Within DFT (r2SCAN), Y2PtGe2 [P4/mbm, No. 127] is found to have a density of states at the Fermi energy of 0.42 per eV per atom.

RuFe2ZnC [P4/mmm, No. 123] (uniaxially strained by +3.6% along [001], zero transverse strain) was studied in WC, where its electronic density of states near the Fermi level (within about 0.2 eV) equals 0.633 states/eV per atom, its spin polarization near the Fermi level equals -62.66 %, its maximum spin magnetic moment on a single atom equals 1.793 Bohr magnetons, its ΔE vs. the undeformed cell equals 20.35 meV atom⁻¹ and its uniaxial normal stress (compression negative) equals 15.79 GPa.

Within MACE-MPA-0 (machine-learned potential), TiMnTe8 [P422, No. 89] (remark: doubtful: it relaxed to a cell whose proportions differ from the given one's by over 8%) is found to have a heat of formation of -0.25 eV per atom.

Within r²SCAN+U, KAg2PuCl6 [R-3, No. 148] is found to have a valence band edge splitting ΔEv between spin channels of 0.69 eV and an opposite-spin CBM relative to the overall CBM of 1.27 eV.

A two-dimensional (2D) nanosheet of InSbSe [Pm, No. 6] (1 ML) was studied in HSE06+D3, where its cleavage energy equals 0.19 J/m².

Within B3PW91, CaCu2SiS2Se2 [Fmm2, No. 42] is found to have a calculated band gap of 2.83 eV.

Within DFT (r2SCAN), beryllium on the boron site paired with a boron vacancy in c-BN (remark: Be_B–v_B can rearrange into a lower defect) is found to have an association energy (energy released on pairing) for Be(B)^{-} + V(B)^{+} → (Be(B)–V(B))^{0} of 0.65 eV, an association energy (energy released on pairing) for Be(B)^{-} + V(B)^{0} → (Be(B)–V(B))^{-} of -0.10 eV and an association energy (energy released on pairing) for Be(B)^{-} + V(B)^{-} → (Be(B)–V(B))^{2-} of -0.60 eV.

Within r²SCAN+rVV10, Fe2Re4O16(O2)·12H2O [P-1, No. 2] is found to have a heat of formation of -1.27 eV per atom.